First-principles data

AgHS in Aem2 / HSE06+D3 / longest distance from Ag to its first shell of neighbours: 2.369 Å